[PET-MAD-S 1.6 (machine-learned potential)] monoclinic PbSn4Ge3Se2Te6 (Pm): conventional cell volume = 486.4 Å³, number of atoms in the cell = 16, volume per atom = 30.40 Å³
[r2SCAN meta-GGA] trigonal Zr6CaC2 (P-3m1): conventional cell volume (Z = 2) = 371.2 Å³